Within PET-MAD-S 1.6 (machine-learned potential), spinel Hf3N4 is found to have an energy relative to the I-43d structure of -106.9 meV/atom.